Task: estimate the WC result for Rh₅Hf [Cmmm, No. 65].
Answer: density of states N(E) averaged over approximately EF ± 0.2 eV 1.147 states/eV per atom

Task: estimate the hybrid DFT (HSE06) result for B1 AgF.
Answer: theoretical lowest direct bandgap 3.07 eV
In the lab, it shows a smallest direct gap of 4.63 eV (single crystal, direct transition at zone centre).

Q: What does r2SCAN+D3(BJ) give for SnTe₂ [P6₃mc, No. 186] (+3% [0001] uniaxial strain)?
A: The average transverse strain is -0.594 %.

Task: estimate the r2SCAN+rVV10 with HSE06 band edges result for P42/mnm SnO2(100) on Pnnm PtO2(100), fit 2.
Answer: valence band offset Ev(SnO₂) − Ev(PtO₂) -1.10 eV and conduction band offset Ec(SnO₂) − Ec(PtO₂) -0.359 eV

Task: estimate the DFT (r2SCAN) result for IrTiBaO₆ [P312, No. 149].
Answer: energy separation to the next valence band of the same spin 0.05 eV

Task: estimate the mBEEF result for TlScCdF6 [P312] (on the lattice of CsScCdF6).
Answer: theoretical minimum vertical band gap 5.366 eV

Task: estimate the DFT (PBEsol) result for AgSb₃ [P4/mmm, No. 123] (using the AgIn₃ cell parameters).
Answer: density of states N(E) averaged over approximately EF ± 0.2 eV 0.516 states/eV per atom, Fermi-surface average of vF 8.810 10⁵ m/s, ħω_p (directional average) 8.493 eV, in-plane Drude plasma frequency 9.111 eV, ωp ∥ c 7.097 eV and ρ0λ averaged over transport directions 7.685 10⁻¹⁶ Ω m²

Task: estimate the r2SCAN+rVV10 result for FrAs₄O₆Cl [P6/mmm, No. 191].
Answer: Vzz at the Fr nucleus -2.92 ×10²¹ V/m², (Vxx − Vyy)/Vzz at the Fr site 0.00, Vzz at the As nucleus -25.3 ×10²¹ V/m², (Vxx − Vyy)/Vzz at the As site 0.00, absolute value of the nuclear quadrupole coupling constant of arsenic 190 MHz and highest pure quadrupole resonance frequency of arsenic 95.1 MHz